Simulation summary

Formula & Space group & Functional & Formation energy [eV per atom] \\
\hline
La$_6$Ru$_2$Zn & C2/m & r2SCAN & -0.22 \\
Lu$_2$MgOY & P4/mmm & r2SCAN & -1.26 \\